- As₂O₂Te [I4/mmm]: r²SCAN+D3(BJ)-ATM cell volume V (Z = 2) 156.5 Å³
- Ag2SeS [Cm]: HISS (remark: doubtful: it relaxed to a cell whose proportions differ from the given one's by over 8%) unit-cell volume (8 atoms) 175.1 Å³
- GaAlTe₂ [R3m]: r²SCAN+D4 unit cell volume (hexagonal axes) 372.4 Å³, number of formula units Z 3, volume per atom 31.03 Å³
- L10 AuCu [P4/mmm]: PET-OMat-S (machine-learned potential) conventional cell volume 29.77 Å³, number of atoms in the cell 2
- Sc₂SeTe₂ [P6̄m2]: DFT-PBE unit cell volume 154.3 Å³, number of atoms in the cell 5
- SrCaSCl₂ [P2/m]: rev-vdW-DF2 cell volume (Z = 2) 275.2 Å³, volume per atom 27.52 Å³
- ZrPt₂Zn [P4/mmm]: r²SCAN+SOC conventional cell volume (4 atoms) 65.25 Å³
- CaAg4Zn2 [I4/mmm]: r²SCAN+SOC volume of the unit cell 256.4 Å³, number of formula units Z 2